F-43m BAs(111)B on F-43m BeS(111)A, fit 4; r²SCAN+rVV10 with HSE06 band edges (remark: not checked against measurements); valence band offset ΔE_v (positive if lower in BeS) 2.02 eV
Mg₁₄NiAlO₁₆ (Pmmm, No. 47); r²SCAN+U; rigidity modulus 125 GPa; E 300 GPa; lateral contraction ratio ν 0.20; density 3.82 g cm⁻³; inverse volume compressibility 168 GPa; universal anisotropy index A^U 0.16
ordered La₃GeTe₀.₅Se₁.₅ (C2/m, No. 12); r²SCAN+rVV10; DOS-weighted average of E − E_F over occupied Se 4p states -4.03 eV
SrAl₄Sb₂O₁₂ (I4/m, No. 87), electrons in the conduction band; HSE06 + spin-orbit coupling; absolute Seebeck coefficient S(T = 600 K) at doping level N = 1e+18 cm⁻³ -474 μV K⁻¹; absolute Seebeck coefficient S(T = 600 K) at doping level N = 1e+19 cm⁻³ -280 μV K⁻¹; absolute Seebeck coefficient S(T = 600 K) at doping level N = 1e+20 cm⁻³ -111 μV K⁻¹
monoclinic ZrSe₃(001)/hexagonal CuAlO₂(101̄0) stack; r²SCAN+rVV10 with HSE06 band edges; valence band offset ΔE_v (positive if lower in CuAlO₂) 0.209 eV; conduction band offset ΔE_c (positive if lower in CuAlO₂) -2.35 eV
beta-GaSe, Cl substitutional on Se (ClSe); r²SCAN+rVV10 with HSE06 band edges; E(1+/1-) - E_VBM 1.18 eV; E_CBM - E(1+/1-) 0.70 eV
marcasite-type RuSb₂; r²SCAN + spin-orbit coupling (remark: The undoped crystal's own electrons and holes change the coefficient by 10 μV/K or more up to 10¹⁸ per cm³ at 300 K, up to 10²⁰ at 600 K and up to 10²⁰ at 900 K, and the second set's often at heavier doping and lower temperature too. Those values hang on the gap, and on giving electrons and holes the same relaxation time. HSE06 gives these bands a gap of 0.52 eV); Seebeck coefficient at zero doping and 300 K with 1/τ(E) ∝ DOS(E) 223 μV K⁻¹; Seebeck coefficient at zero doping and 600 K with 1/τ(E) ∝ DOS(E) 88 μV K⁻¹; Seebeck coefficient at zero doping and 900 K with 1/τ(E) ∝ DOS(E) 26 μV K⁻¹
Zr₃O₃N₂ (Cm, No. 8), C substitutional on N (CN), on the 2a site, fractional coordinates 0.09, 0, 0.18; HSE06 (remark: further charges may be stable); E(3+/1-) - E_VBM 1.68 eV; E_CBM - E(3+/1-) 2.20 eV
CdInSbTe (R3m, No. 160), F substitutional on Te (FTe), under the most favorable growth conditions for the defect; r²SCAN+rVV10 with HSE06 band edges; E_f(q = +1, E_F = E_VBM) 0.83 eV; E_f(q = -1, E_F = E_VBM) 2.09 eV
KVO₃ (Pbcm, No. 57); r2SCAN; formation enthalpy -2.54 eV per atom; vs observed: formation enthalpy = -1170 kJ/mol, or -2.425 eV/atom (orthorhombic)
Fe6SiB2 (Immm), (100) surface; r2SCAN; E_surf 2.41 J m⁻²
BaTiAs₂O₈ (C2/m, No. 12); TASK; computed band-gap energy 3.63 eV
Ba2ScPaO6 (Fm-3m); r2SCAN; average net Bader charge per Ba atom 1.59 e; average net Bader charge per Sc atom 2.11 e; average net Bader charge per Pa atom 2.87 e; average net Bader charge per O atom -1.36 e
LaZnSn₂Si (I4mm, No. 107); LDA (remark: doubtful: it includes the strain energy of another functional's geometry); formation enthalpy -0.29 eV per atom
Cs₂AuCuSe₂ (C2/m, No. 12); r²SCAN+D3(BJ)-ATM; volume 37.4 Å³/atom
NiZnGa₂ (Cmcm, No. 63); r2SCAN; real permittivity ε′ at 633 nm 7.2; optical dielectric constant (imaginary part, 633 nm) 28